When MgCu2 in Fd-3m is calculated with EAM (force field), the volume of the conventional unit cell (Z = 8) is 365.0 Å³ and the volume per atom is 15.21 Å³.

When scandium bromide (ScBr3) in Pm-3m is calculated with AM05, the volume of the conventional unit cell is 145.2 Å³ and the number of atoms in the cell is 4.

We ran DFT-PBEsol on B2 ScAg and found that its volume of the conventional unit cell is 38.78 Å³ and its number of formula units Z is 1.

We ran SevenNet-l3i5 (machine-learned potential) on Al3 C5 Ta3 in P63/mmc and found that its volume of the conventional unit cell is 248.5 Å³ and its number of formula units Z is 2.

We ran DFT-PBEsol on Cd1 Mg1 S7 Zn5 in R3m and found that its volume of the conventional unit cell (hexagonal axes) is 856.5 Å³, its number of formula units Z is 3 and its volume per atom is 20.39 Å³.

When Co1 Rh6 Ta1 in P4/mmm is calculated with DFT-r2SCAN, the volume of the conventional unit cell (8 atoms) is 111.5 Å³.

When Al1 In1 P1 Sb1 in Cm is calculated with DFT-PBEsol, the volume of the conventional unit cell is 430.0 Å³ and the number of formula units Z is 4.

When Rh3 Sn2 Sr1 in P6mm is calculated with DFT-HSE06, the volume of the conventional unit cell (6 atoms) is 121.5 Å³.

We ran PBE+D3(BJ) on γ-magnesium orthosilicate and found that its volume of the conventional unit cell (56 atoms) is 533.5 Å³.

When Cd3BeS2Se2 in R3m is calculated with r2SCAN+D3(BJ)-ATM, the volume of the conventional unit cell (hexagonal axes) is 571.7 Å³ and the number of atoms in the cell is 24.

When kesterite copper zinc germanium sulfide in I-4 is calculated with DFT-PBEsol, the volume of the conventional unit cell (Z = 2) is 291.0 Å³.

When Ag2 As1 Cu1 S4 in I-4 is calculated with DFT-HSE06, the volume of the conventional unit cell is 341.3 Å³, the number of atoms in the cell is 16 and the volume per atom is 21.33 Å³.

We ran DFT-PBEsol on Br5 Cl1 Tl6 in C2/m and found that its volume of the conventional unit cell is 707.5 Å³, its number of atoms in the cell is 24 and its volume per atom is 29.48 Å³.

We ran DFT-r2SCAN on B3 Co21 La5 in Cm and found that its volume of the conventional unit cell (58 atoms) is 794.6 Å³.

We ran DFT-r2SCAN on B2 Ir3 Mg1 in P6/mmm and found that its volume of the conventional unit cell (Z = 1) is 76.92 Å³.

When bismuth tellurochloride (BiTeCl) in P63mc is calculated with r2SCAN+rVV10, the volume of the conventional unit cell is 198.2 Å³, the number of formula units Z is 2 and the volume per atom is 33.03 Å³.

We ran DFT-r2SCAN on Ir1 Mo1 Ti1 V1 in F-43m and found that its volume of the conventional unit cell is 230.7 Å³ and its number of formula units Z is 4.

We ran DFT-PBEsol on Ge1 Ni1 Sr1 in P4/nmm and found that its volume of the conventional unit cell is 127.9 Å³ and its number of formula units Z is 2.

When In1 O3 P1 in R3m is calculated with DFT (LDA), the volume of the conventional unit cell (hexagonal axes) is 170.7 Å³, the number of formula units Z is 3 and the volume per atom is 11.38 Å³.

When Al1 Mg1 Y1 Zn2 in I-4m2 is calculated with DFT (LDA), the volume of the conventional unit cell (10 atoms) is 184.9 Å³ and the volume per atom is 18.49 Å³.

When Bi2 Li4 Sr1 in R-3m is calculated with r2SCAN+rVV10, the volume of the conventional unit cell (hexagonal axes) is 509.2 Å³ and the number of atoms in the cell is 21.

We ran DFT-HSE06 on Hf2 Si3 Zr4 in Amm2 and found that its volume of the conventional unit cell is 349.3 Å³, its number of atoms in the cell is 18 and its volume per atom is 19.40 Å³.

When Ga5 N2 Sb3 in Imm2 is calculated with DFT-r2SCAN, the volume of the conventional unit cell (Z = 2) is 377.1 Å³.

When Heusler Fe2TiSi is calculated with DFT-r2SCAN, the volume of the conventional unit cell is 179.5 Å³, the number of formula units Z is 4 and the volume per atom is 11.22 Å³.